Computed values

STeV (C2/m, no. 12)
functional: r2SCAN meta-GGA
conventional cell volume: 285.8 Å³
number of formula units Z: 4

As2O2S3Sr2 (C2/m, no. 12)
functional: MACE-MPA-0 (machine-learned potential)
conventional cell volume: 376.6 Å³
number of atoms in the cell: 18

MoCoAgCu intermetallic (F-43m, no. 216)
functional: DFT (PBEsol)
conventional cell volume: 211.8 Å³
number of formula units Z: 4
volume per atom: 13.24 Å³

HO2Sc (Cmc21, no. 36)
functional: r2SCAN meta-GGA
conventional cell volume: 170.2 Å³
number of formula units Z: 4

rhodium iridium telluride Rh2IrTe6 (C2/m, no. 12)
functional: optB86b-vdW
conventional cell volume (Z = 2): 432.7 Å³

zirconium tantalum fluoride ZrTaF6 (Fm-3m, no. 225)
functional: SevenNet-0 (machine-learned potential)
conventional cell volume (32 atoms): 607.2 Å³
volume per atom: 18.98 Å³

CuSTeY (P21/c, no. 14)
functional: r2SCAN meta-GGA
conventional cell volume: 347.8 Å³
number of atoms in the cell: 16

CFNaO3Sr (P-6m2, no. 187)
functional: DFT (PBEsol)
conventional cell volume (Z = 1): 107.0 Å³

TaRuPtPd intermetallic (Pmmm, no. 47)
functional: PET-MAD-S 1.6 (machine-learned potential)
conventional cell volume: 60.35 Å³
number of atoms in the cell: 4

Bi2FO4Y (P4/mmm, no. 123)
functional: PET-OMat-S (machine-learned potential)
conventional cell volume (8 atoms): 127.2 Å³

GeSeSnTe (R3m, no. 160)
functional: DFT (PBEsol)
conventional cell volume (hexagonal axes): 316.3 Å³
number of atoms in the cell: 12

cobalt manganese rhodium oxide CoMn2Rh3O8 (R-3m, no. 166)
functional: r2SCAN meta-GGA
conventional cell volume (hexagonal axes, 42 atoms): 459.5 Å³
volume per atom: 10.94 Å³

Fe4Co intermetallic (I4/m, no. 87)
functional: r2SCAN meta-GGA
conventional cell volume: 115.4 Å³
number of atoms in the cell: 10

CrSnAsO6 (P42nm)
functional: r2SCAN+U
conventional cell volume: 186.1 Å³
number of atoms in the cell: 18

Mo3PtS4Te4 (P2/m, no. 10)
functional: rev-vdW-DF2
conventional cell volume: 299.0 Å³
number of formula units Z: 1

C2Hf3N5Zr4 (I4mm, no. 107)
functional: DFT (PBEsol)
conventional cell volume (28 atoms): 332.3 Å³

Hf2N2Te (P63/mmc)
functional: r2SCAN meta-GGA
conventional cell volume: 163.1 Å³
number of atoms in the cell: 10
volume per atom: 16.31 Å³

NiBeZn2S4 (I-42m)
functional: PET-OMat-S (machine-learned potential)
conventional cell volume: 288.3 Å³
number of atoms in the cell: 16
volume per atom: 18.02 Å³

silver manganese plutonium oxide Ag2MnPuO6 (P-1, no. 2)
functional: r2SCAN+U
conventional cell volume (Z = 1): 123.0 Å³
volume per atom: 12.30 Å³

GaZr2AsTe2 (P-4m2)
functional: r2SCAN meta-GGA
conventional cell volume (6 atoms): 142.1 Å³

Tl4Ta2S11 (P-1)
functional: B3LYP
conventional cell volume: 1064 Å³
number of atoms in the cell: 34

ordered Zn0.5Hg0.5S (P3m1, no. 156)
functional: r2SCAN meta-GGA
conventional cell volume: 181.1 Å³
number of atoms in the cell: 8

CuInO3Pb2S (P4/nmm, no. 129)
functional: HSE06 hybrid DFT
conventional cell volume (Z = 2): 261.4 Å³

La2OS2 (Pnma, no. 62)
functional: DFT (PBEsol)
conventional cell volume (20 atoms): 445.8 Å³
volume per atom: 22.29 Å³